Simulation summary

When a Te antisite on the S site in Ga2TeS2 in I41md (growth conditions giving the lowest defect formation energy) is calculated with r2SCAN+rVV10 with HSE06 band edges, the defect formation energy with E_F halfway between the VBM and CBM is 0.26 eV.
When MgZn4Te5 in P3m1 is calculated with NEVPT2, the Co(II) ⁴T1(F) d–d band energy is 0.683 eV and the Co²⁺ ⁴T_1(P) band position is 2.26 eV.
When MgZnPbSnTe4 in P2/m is calculated with PET-OMAD-S (machine-learned potential), the K_0 is 46 GPa.
We ran DFT (r2SCAN) on Gd3InO6 in Cmc21 and found that its maximum spin moment within an atomic sphere is 6.87 μB, its average spin splitting within 1 eV below the valence band maximum is 0.015 eV, its average spin splitting in the lowest 1 eV of unoccupied states is 0.004 eV and its relative energy of the lowest-lying non-altermagnetic spin structure (lowest altermagnet taken as zero) is 0.1 meV per magnetic atom.
We ran DFT (r2SCAN) on Sc3InO in Imma and found that its density of states at the Fermi level is 0.46 per eV per atom.
We ran DFT (r2SCAN) on LiSc2VN4 in C2/m (nonmagnetic calculation) and found that its volume is 11.6 A^3/atom.
When CaGa4S7 in Pmn21 is calculated with DFT (r2SCAN), the electron effective mass along a is 0.25 m_e, the electron effective mass along the c axis is 0.71 m_e and the electron mass parallel to the b-axis is 1.3 m_e.
We ran rVV10 on C8H10N2O6 in P1 (remark: doubtful: the cell isn't fully relaxed) and found that its electron band mass is 4.95 m_e.
We ran r2SCAN+rVV10 on SiP2Se6 in R3 and found that its elastic stiffness constant C15 is 1.8 GPa.
We ran DFT (r2SCAN) on K2MgZn3F12 in R-3m and found that its formation energy from the elements is -2.62 eV per atom.
When K3RbMgAs2 in R3m is calculated with SevenNet-0 (machine-learned potential), the C44 is 5.10 GPa, the ν_VRH is 0.316, the polycrystalline longitudinal elastic wave velocity v_l is 2.987 km s⁻¹, the polycrystalline shear wave velocity is 1.549 km s⁻¹ and the Debye temperature Θ_D from the average sound velocity is 149.9 K.
When a pair made of B at a substitutional site and Zn at a substitutional site in diamond cubic silicon in Fd-3m is calculated with DFT (r2SCAN), the E(-/0) - E_VBM is 0.11 eV and the E(2-/-) - E_VBM is 0.56 eV.
When Ca2Ni in C2/m is calculated with r2SCAN+rVV10, the relative change in magnetic moment per unit volumetric strain, (dM/M)/(dV/V) is 17.8 and the B is 24.0 GPa.
When Ca2HfO4 in P42/ncm is calculated with DFT (r2SCAN), the volume is 13.9 A^3/atom.
We ran DFT (PBEsol) on Yb3Ag2HgGe3 in Amm2 and found that its K_0 is 77 GPa.
We ran r2SCAN+rVV10 on BaSrSn2Bi in Imm2 and found that its Fermi-level DOS including spin-orbit effects is 0.36 per eV per atom.
We ran DFT (r2SCAN) on Pt3Ge2 in Pnma and found that its shear modulus is 56 GPa and its modulus of elasticity in tension is 152 GPa.
We ran PET-MAD-S 1.6 (machine-learned potential) on HfTi4C5 in I4/mmm and found that its K_0 is 233 GPa.
When hole carriers in chalcopyrite BeGeAs2 is calculated with HSE06+SOC, the S (300 K, doping 1e+18 cm⁻³) is 423 μV/K, the S (300 K, doping 1e+19 cm⁻³) is 237 μV/K, the S (300 K, doping 1e+20 cm⁻³) is 93 μV/K and the S (300 K, doping 1e+21 cm⁻³) is 33 μV/K.
When Ac2CuAlO6 in P4/mmm is calculated with DFT (r2SCAN), the occupation n_5f per Ac atom is 0.4, the mean energy of the filled actinium 5f states measured from the valence band edge is -2.67 eV, the occupation n_2p per O atom is 4.9 and the mean energy of the filled oxygen 2p states measured from the valence band edge is -2.56 eV.
When LaY9Sc2 in P4/mmm is calculated with DFT (r2SCAN), the maximum spin moment within an atomic sphere is 0.39 μB.
We ran r2SCAN+rVV10 on C32H28Cu2N4O12 in P-1 and found that its average QTAIM charge of N is -1.30 e, its average QTAIM charge of H is 0.17 e, its average QTAIM charge of Cu is 1.22 e, its average QTAIM charge of C is 0.40 e and its average QTAIM charge of O is -1.24 e.
When LaAg2GeSi in I4mm is calculated with DFT (PBEsol), the minimum optical phonon frequency ω_min at the Γ point (imaginary modes negative) is 82.06 cm⁻¹.
We ran DFT (r2SCAN) on CdGeN2 in Pna21 and found that its root-mean-square displacement of Cd along one axis at 298 K is 0.079 angstrom, its root-mean-square displacement of Ge along one axis at 298 K is 0.058 angstrom and its root-mean-square displacement of N along one axis at 298 K is 0.071 angstrom.
We ran DFT (r2SCAN) on La2Mg3Al in R-3m and found that its volume-normalised absorption cross-section of a small spherical particle in water over 400–700 nm is 19 μm²/μm³ and its volume-normalised absorption cross-section of a small spherical particle in water over 700–1350 nm is 4.2 μm²/μm³.
We ran DFT (r2SCAN) on TiNb4V in P-1 and found that its elastic stiffness constant C24 is -11.4 GPa, its elastic stiffness constant C25 is -7.9 GPa, its elastic stiffness constant C26 is -3.8 GPa, its elastic stiffness constant C34 is 10.7 GPa, its elastic stiffness constant C35 is 3.6 GPa and its elastic stiffness constant C36 is -1.7 GPa.
When YHf4Ru5 in P4/mmm is calculated with DFT (r2SCAN), the ω_p is 4.31 eV, the v_F,rms is 7.44 ×10⁵ m/s, the bulk resistivity × electron mean free path is 20.5 ×10⁻¹⁶ Ω m², the min. plasma freq. is 3.80 eV, the maximum plasma energy ħω_p is 4.54 eV and the figure of merit ρλ along the optimal transport axis is 18.6 ×10⁻¹⁶ Ω m².
When Fe2Co13 in P-1 is calculated with DFT (r2SCAN), the elastic stiffness constant C45 is -16.5 GPa, the elastic stiffness constant C46 is 23.0 GPa and the elastic stiffness constant C56 is 23.4 GPa.
When a (010)-oriented Mg2Zn3SSe4 surface in Cm (6.0 Å thin film) is calculated with HSEsol, the surface ionization potential is 6.52 eV.
We ran MACE-MPA-0 (machine-learned potential) on CoCu3 in I4/mmm and found that its volume is 11.8 A^3/atom.
When n-type carriers in CsCl-type strontia is calculated with r2SCAN+SOC, the S (900 K, doping 1e+18 cm⁻³) is -653 μV/K, the S (900 K, doping 1e+19 cm⁻³) is -455 μV/K, the S (900 K, doping 1e+20 cm⁻³) is -261 μV/K and the S (900 K, doping 1e+21 cm⁻³) is -98 μV/K.
We ran DFT (r2SCAN) on W2O3(PO4)2 in P21/m and found that its shear modulus is 46.9 GPa, its modulus of elasticity in tension is 113 GPa, its Poisson's ratio (μ) is 0.20, its density ρ is 5.21 g/cm³, its B is 51.0 GPa and its Ranganathan–Ostoja-Starzewski anisotropy index is 1.6.